r²SCAN gives RbAu2 (space group P6/mmm) a unit cell volume (Z = 1) of 91.35 Å³ and a volume per atom of 30.45 Å³.
r²SCAN gives Fe5CoGa2 (space group P-4m2) a conventional cell volume of 95.68 Å³, a number of formula units Z of 1 and a volume per atom of 11.96 Å³.